Task: estimate the r2SCAN meta-GGA result for a random mixed crystal of La2MgRh0.75Ti0.25O6 (P2_1/c).
Answer: cell volume per atom 12 Å3/atom

Q: What does phonons alone in r²SCAN, at 300 K give for Ti4SiN2 (Cmcm)?
A: The electron MFP at 300 K (r²SCAN, incl. SOC correction if any) is 3.8 nm and the ρ_ph(300 K) from r2SCAN with any SOC correction is 47.54 micro-ohm cm.

Q: What does r²SCAN+rVV10 give for InGaAs2(100) (P-4m2) [zincblende (110)] with a Fe(110) (Im-3m) overlayer (remark: this method failed a lab check: work of separation)?
A: The work of separation W_sep is 2.47 J m⁻².

Task: estimate the r2SCAN meta-GGA result for a neutral gallium-site vacancy in Mg6GaO8 (magnesium gallium oxide) (Fm-3m) (gallium chemical potential at its upper limit).
Answer: unrelaxed formation energy E_f 8.06 eV and total magnetic moment change ΔM 3 μB

Q: What does r²SCAN+rVV10 shifted to the HSE06 gap give for C2HAg2ClN2S2 (P2_1/c)?
A: The absorption threshold for vertical transitions at α = 1 μm⁻¹ is 3.24 eV, the theoretical optical absorption onset relative to E_g is 0.04 eV, the absorption threshold for vertical transitions at α = 10 μm⁻¹ is 3.42 eV, the direct optical absorption coefficient α at λ = 589 nm is 0.00 per μm and the maximum theoretical PV efficiency for a 0.5-micrometer-thick absorber (direct absorption only) is 2.5 %.

Task: estimate the r²SCAN+rVV10 result for a (132)-oriented surface of K2Cu3Se3 (potassium copper selenide) (Cmcm).
Answer: specific surface energy 0.3 J m⁻²

Q: What does r²SCAN with HSE06 band edges give for V on Zn's site in BaLa2ZnS5 (I4/mcm) (remark: further charges may be stable)?
A: The unpaired-electron count n_unp at a net charge of +3 is 0.00, the unpaired-electron count n_unp at a net charge of +2 is 1, the unpaired-electron count n_unp at a net charge of +1 is 2 and the unpaired-electron count n_unp at a net charge of 0 is 3.

Q: What does r²SCAN+SOC give for NaDyS2 (R-3m) (+1% biaxial strain in the (11-20) plane)?
A: The maximum local spin moment is 4.759 μB and the maximum absolute local orbital moment is 0.778 μB.

Q: What does r2SCAN meta-GGA give for the Ga-Al compound Ga4Al (P4/mmm)?
A: The cell volume per atom is 19 Å3/atom.

Task: estimate the r2SCAN meta-GGA result for the Ba-Pt-Ga compound BaPt2Ga3 (Cmcm).
Answer: DOS at E_F 0.37 per eV per atom

Task: estimate the r2SCAN meta-GGA result for RhPtSb2 (rhodium platinum antimonide) (P-3m1).
Answer: incompressibility 148 GPa

Task: estimate the r²SCAN+rVV10 result for C5H8BrCuF2NO2 (P2_1/m).
Answer: ΔH_f -0.6 eV/atom

Task: estimate the r²SCAN with HSE06 band edges result for a gold interstitial in ZnInGaO4 (zinc indium gallium oxide) (R3m) (remark: further charges may be stable).
Answer: unpaired-electron count n_unp at a net charge of +3 0.00, unpaired-electron count n_unp at a net charge of +2 1 and unpaired-electron count n_unp at a net charge of +1 0.00

Task: estimate the r²SCAN and r²SCAN+rVV10 result for BaSrMgP2 (barium strontium magnesium phosphide) (Cmc2_1) (remark: signs depend on the cell's orientation).
Answer: ionic contribution to the Pockels coefficient r33 2.12 pm/V, ionic contribution to the Pockels coefficient r42 -1.65 pm/V, ionic contribution to the Pockels coefficient r13 -1.29 pm/V, ionic contribution to the Pockels coefficient r23 -1.18 pm/V and ionic contribution to the Pockels coefficient r51 -0.78 pm/V

Q: What does r²SCAN+rVV10 give for SnIrO4 (tin iridium oxide) (P2/m)?
A: The ΔH_f is -1.4 eV/atom.

Task: estimate the r2SCAN meta-GGA result for the Sr 3d core level of K2SrIn7 (Cmcm) (reference: strontium, in space group 225).
Answer: Fermi-level-referenced binding energy (BE) 133.73 eV, BE shift -0.47 eV, initial-state contribution to the binding energy shift -0.53 eV and core-hole screening contribution to the binding energy shift 0.06 eV

Q: What does r2SCAN meta-GGA give for NbO-type WN?
A: The DOS at E_F is 0.26 per eV per atom.

Task: estimate the PBE0 result for Si on Y's site in cubic Y2O3 (Ia-3).
Answer: metastable transition level ε(+/0) measured from the VBM 5.34 eV and metastable acceptor ionization energy (0/−) 4.76 eV

Task: estimate the PBEsol on HSE06 bands with spin–orbit coupling result for BeS (beryllium sulfide) (P4_2/mnm).
Answer: μ_h in the basal plane at 300 K 124.2 cm²/Vs, hole drift mobility μ_p (∥ c, T = 300 K) 81.12 cm²/Vs, hole mobility parallel to the applied stress at 300 K 81.12 cm²/Vs and 300 K mobility of holes averaged over directions perpendicular to the stress 124.2 cm²/Vs

Task: estimate the r²SCANh result for Sr24TaW7O48 (strontium tantalum tungsten oxide) (P-1).
Answer: ΔH_f -3.0 eV/atom

Q: What does r2SCAN meta-GGA give for MgZn4SSe4 (R3m) (at 4.5 gigapascals)?
A: The cell volume per atom is 21 Å3/atom.

Q: What does r2SCAN meta-GGA give for MnCuAu2 (P4/mmm)?
A: The volume scaling exponent of the magnetic moment is 0.24 and the modulus of hydrostatic compression is 139 GPa.

Q: What does PBEsol+DMFT give for FeNi2Ga (P4/mmm) (at 5 GPa)?
A: The largest lasting magnetic moment of any d shell in the paramagnetic regime is 2.028 μB and the largest instantaneous d-shell magnetic moment is 2.398 μB.

Task: estimate the HSE06 hybrid DFT result for PbY2I2 (R-3m) (remark: without spin-orbit coupling).
Answer: theoretical band gap 0.4 eV